Cu2VO3(PO4) (space group Cm)
functional: GGA-PBEsol
mass per unit volume: 3.96 g cm⁻³

Pd2HgTl (space group Fm-3m)
functional: r²SCAN
formation energy: -0.17 eV atom⁻¹